Computed values

Task: estimate the r2SCAN result for TcRh₂H₂ (space group I4/mmm).
Answer: magnetic moment 0.00 μB per formula unit

Q: What does HSE06 give for hexavanadium tridecaoxide (space group C2/m) (remark: the magnetic order is undecided)?
A: The total magnetic moment is 4.00 μB/formula unit.

Q: What does r2SCAN give for orthorhombic perovskite barium zirconium sulfide?
A: The total magnetic moment per formula unit is 0.00 μB.

Q: What does vdW-DF2 give for Cr2Se3 (space group P-31c)?
A: The magnetic moment is 6.0 μB per formula unit.

Task: estimate the r2SCAN result for NaIr2As2 (space group I4/mmm).
Answer: net moment 0.00 μB/formula unit

Task: estimate the PBEsol result for Cr₂MnB₄ (space group Immm).
Answer: total magnetic moment per formula unit 1.23 μB

Task: estimate the r2SCAN result for Cr₂Pd₂AgAu₃ (space group Fmmm) (remark: another spin order may be lower).
Answer: total magnetic moment 8.58 μB/formula unit

Q: What does HSE06 give for Hf₂VTiO₈ (space group Pmm2) (remark: another spin order may be lower)?
A: The magnetic moment per formula unit is 1.00 μB.

Task: estimate the HSE06 result for Mg₆SbPN₂ (space group P4/mmm).
Answer: total magnetic moment 0.00 μB/formula unit

Q: What does r2SCAN give for YVCo3 (space group Pmmn)?
A: The magnetic moment per formula unit is 0.00 μB.

Q: What does r2SCAN+U give for GaMoO3 (space group P63/mmc)?
A: The total spin moment is 0.00 μB per formula unit.

Task: estimate the r2SCAN result for SrCu₃Si₂ (space group P6/mmm).
Answer: net magnetic moment 0.00 μB per formula unit

Q: What does r2SCAN give for Sr₃IrO₆ (space group P2₁/c)?
A: The total spin moment per formula unit is 0.00 μB.

Q: What does r2SCAN+U give for TlFe3(CO3)4 (space group C2)?
A: The net moment is 0.00 μB/formula unit.

Q: What does AM05 give for Ta2RuCo3Ni2 (space group Cmmm) (remark: another spin order may be lower)?
A: The total spin moment is 2.09 μB per formula unit.

Q: What does PBEsol give for Pt11Ge6 (space group Amm2)?
A: The total magnetic moment is 0.00 μB/formula unit.

Q: What does r2SCAN give for W₅O₁₂F₂ (space group Cmmm)?
A: The net moment is 0.00 μB/formula unit.

Q: What does r2SCAN give for V₃AlC₂ (space group P6₃/mmc)?
A: The magnetic moment is 0.00 μB/formula unit.

Q: What does WC give for Ti₃NbO₈ (space group P-4m2) (remark: another spin order may be lower)?
A: The total magnetic moment is 0.81 μB/formula unit.

Task: estimate the r2SCAN result for lithium tetrachlorogallate (space group P2₁/c).
Answer: net magnetic moment 0.00 μB/formula unit

Task: estimate the r2SCAN result for KHf2N3 (space group Cmcm).
Answer: total magnetic moment 0.00 μB per formula unit

Task: estimate the r2SCAN result for TbPtGe2 (space group Immm) (remark: 4f moments left out).
Answer: total spin moment 0.00 μB per formula unit

Task: estimate the r2SCAN result for TlGdTi₂O₆ (space group Cmc2₁).
Answer: magnetic moment per formula unit 0.00 μB

Q: What does r2SCAN give for Ni₂Rh₆Zn (space group C2/c)?
A: The total magnetic moment per formula unit is 4.58 μB.

Q: What does HSE06 give for K₂(SH)(SeH) (space group Pm)?
A: The total spin moment is 0.00 μB/formula unit.

Task: estimate the LDA result for hexagonal uranium sesquinitride.
Answer: magnetic moment per formula unit 2.79 μB

Q: What does PBEsol give for HfFe₄Pd (space group F-43m)?
A: The total spin moment is 7.87 μB per formula unit.

Task: estimate the PBEsol result for Cr₃NbN₄ (space group P4/mmm) (remark: another spin order may be lower).
Answer: magnetic moment 7.52 μB/formula unit

Task: estimate the HSE06 result for BaMoSe₃ (space group P6₃/mmc) (remark: another spin order may be lower).
Answer: net magnetic moment 1.51 μB/formula unit

Task: estimate the PBE result for vanadium dioxide (space group I4/mmm) (remark: other calculations of this phase find no net moment).
Answer: net magnetic moment 1.00 μB/formula unit

Q: What does rev-vdW-DF2 give for Sc₅Sn₃ (space group P6₃/mcm)?
A: The magnetic moment is 0.00 μB per formula unit.

Task: estimate the r2SCAN result for Ti₂ReB₆ (space group P-6m2).
Answer: net magnetic moment 0.00 μB/formula unit